In₄AlPAs₄ (space group Imm2) (at a pressure of 3 GPa) was studied in r²SCAN+rVV10, where its mean atomic volume equals 25 A^3/atom. MoGaN₂ (space group P3m1) was studied in LAK, where its mean atomic volume equals 12 A^3/atom. Within MACE-MPA-0 (machine-learned potential), SnHg₃Se₂Te₂ (space group Fmm2) is found to have a mean atomic volume of 28 A^3/atom. Within r²SCAN+rVV10, Cs2PdTe2 (space group Pbam) is found to have a mean atomic volume of 43 A^3/atom. Within DFT-r2SCAN, Nb₃AlC₂ (space group P6₃/mmc) is found to have a mean atomic volume of 13 A^3/atom. Within r²SCAN+rVV10, Ca₆NiBi₂ (space group P6̄2m) is found to have a mean atomic volume of 30 A^3/atom. SrAu₂InGa (space group P4/nmm) was studied in DFT-r2SCAN, where its mean atomic volume equals 23 A^3/atom. Ta2Au3 (space group Fmmm) was studied in PET-OMAD-S (machine-learned potential), where its mean atomic volume equals 17 A^3/atom. Within DFT-r2SCAN, InPSnS (space group R3m) is found to have a mean atomic volume of 26 A^3/atom. Nb₃Pd (space group P4/mmm) was studied in TPSS, where its mean atomic volume equals 17 A^3/atom. Within r²SCAN+rVV10, Rb₃Ce₂UTe₆ (space group C2/m) is found to have a mean atomic volume of 40 A^3/atom. SrMg3Hf4O12 (space group R3) was studied in DFT-r2SCAN, where its mean atomic volume equals 12 A^3/atom.